DFT results

PET-MAD-S 1.6+D3(BJ) (machine-learned potential) gives Au₂AlGaSe₄ (space group I222) a unit cell volume of 383.4 Å³ and a number of formula units Z of 2.

r2SCAN+D3(BJ) gives Al₃GaGe₄Se₄ (space group Pm) a cell volume of 289.5 Å³, a number of formula units Z of 1 and a volume per atom of 24.13 Å³.

r2SCAN+rVV10 predicts that MgHf2N3F (space group R-3m) has a conventional cell volume (hexagonal axes) of 478.4 Å³ and a number of atoms in the cell of 42.

r2SCAN+D3(BJ) gives Bi5SbSe4Te5 (space group P3m1) a cell volume of 477.0 Å³ and a number of formula units Z of 1.

r²SCAN gives Tc₂Os₇C (space group P6₃/mmc) a conventional cell volume (Z = 2) of 264.4 Å³.

GFN1-xTB (tight binding) predicts that ordered Ga₀.₅Al₀.₅P (space group P3m1) has a unit cell volume (4 atoms) of 87.68 Å³ and a volume per atom of 21.92 Å³.

HISS predicts that UAs2 (space group P4/nmm) (remark: doubtful) has a volume of the unit cell of 133.4 Å³ and a number of formula units Z of 2.

r²SCAN predicts that NdMn₂Si₂ (space group I4/mmm) has a unit cell volume (10 atoms) of 177.8 Å³ and a volume per atom of 17.78 Å³.

r²SCAN gives A15 Mo₃Ga (space group Pm3̄n) a cell volume of 120.5 Å³ and a number of formula units Z of 2.

PBEsol predicts that MgZn₅O₆ (space group P31m) has a unit cell volume (Z = 1) of 142.3 Å³.

PBEsol predicts that U2Cu4As5 (space group I4/mmm) has a conventional cell volume (22 atoms) of 369.4 Å³ and a volume per atom of 16.79 Å³.

r²SCAN predicts that Rh2SnAs (space group P-6m2) has a volume of the unit cell (Z = 1) of 70.32 Å³.

r²SCAN gives Nb₂N₃ (space group P4̄m2) a unit-cell volume (Z = 1) of 51.40 Å³ and a volume per atom of 10.28 Å³.

r2SCAN+rVV10 gives SnZrS₂Te₂ (space group P6̄m2) a conventional cell volume of 159.1 Å³ and a number of atoms in the cell of 6.

PBE gives KNaSi₇ (space group P3m1) a unit cell volume of 181.7 Å³, a number of formula units Z of 1 and a volume per atom of 20.19 Å³.

CHGNet 0.3.0 (machine-learned potential) gives 4H-ZnS (space group P63mc) a cell volume (Z = 4) of 162.0 Å³.

r2SCAN+rVV10 gives InRhBr₆ (space group C2) a unit-cell volume (Z = 2) of 455.2 Å³ and a volume per atom of 28.45 Å³.

r²SCAN gives Ho₂Ti₂O₅S₂ (space group I4/mmm) a unit cell volume (Z = 2) of 322.5 Å³ and a volume per atom of 14.66 Å³.

r²SCAN gives gamma-MoC a unit-cell volume (Z = 1) of 20.78 Å³.

r²SCAN predicts that Ba₈NiTa₁₆O₂₄(PO₃)(PO₄)₁₅ (space group R3) has a cell volume V (hexagonal axes, Z = 3) of 5311 Å³ and a volume per atom of 13.83 Å³.

r²SCAN gives CsCuIrS₃ (space group P2₁/m) a unit cell volume of 272.5 Å³ and a number of atoms in the cell of 12.

HSE06 predicts that Cu₂Zn₃ (space group R3̄m) has a unit cell volume (hexagonal axes, 15 atoms) of 199.7 Å³ and a volume per atom of 13.31 Å³.

PBEsol predicts that CeIrAs (space group P6₃/mmc) has a volume of the unit cell (Z = 2) of 118.4 Å³.

HISS gives CrAl₃ (space group I4/mmm) (remark: not the ground state) a cell volume V (16 atoms) of 244.5 Å³.